{"formula": "Ti4AlSiN2", "sg": "P-6m2", "xc": "r2SCAN", "energy of formation [eV per atom]": -1.30}
{"formula": "CoSiTe4", "sg": "P2/m", "xc": "r2SCAN+rVV10", "energy of formation [eV per atom]": -0.09}
{"formula": "ZnGe", "sg": "C2/m", "xc": "HSE06", "remark": "doubtful: it includes the strain energy of another functional's geometry", "energy of formation [eV per atom]": 0.18}
{"formula": "In3AlAs3Sb", "sg": "Pmm2", "xc": "BEEF-vdW", "energy of formation [eV per atom]": -0.22}